DFT results

KLuS2 (R-3m) | PET-OMAD-S (machine-learned potential) | volume of the unit cell (hexagonal axes, 12 atoms) 288.8 Å³
CdSnSe2 (No. 115) | GGA-PBEsol | volume of the unit cell 130.2 Å³ | number of formula units Z 1
CaLaZnIn (No. 216) | r2SCAN+SOC | volume of the unit cell (Z = 4) 446.7 Å³
Cs2CdS2O6 (No. 166) | GGA-PBEsol | volume of the unit cell (hexagonal axes) 574.4 Å³ | number of atoms in the cell 33
Pb2LaBiO6 (No. 12) | r²SCAN | volume of the unit cell (20 atoms) 329.9 Å³
AuAg (No. 11) | PET-MAD-S 1.6 (machine-learned potential) | volume of the unit cell 70.72 Å³ | number of atoms in the cell 4 | volume per atom 17.68 Å³
SnS2 (No. 227) | GGA-PBEsol | volume of the unit cell 1110 Å³ | number of formula units Z 16
La3Ni4P4O2 (No. 139) | GGA-PBEsol | volume of the unit cell 407.4 Å³ | number of formula units Z 2
Cs3H2F (No. 63) | PBEsol+D3 | volume of the unit cell 672.5 Å³ | number of atoms in the cell 24 | volume per atom 28.02 Å³
BaTeS3 (No. 62) | PET-OMat-S (machine-learned potential) | volume of the unit cell 592.6 Å³ | number of formula units Z 4 | volume per atom 29.63 Å³
Au4Si (I-42m) | r2SCAN+D3(BJ) | volume of the unit cell (Z = 2) 176.6 Å³
CuAgGa2S2Se2 (No. 1) | GGA-PBEsol | volume of the unit cell (Z = 1) 169.0 Å³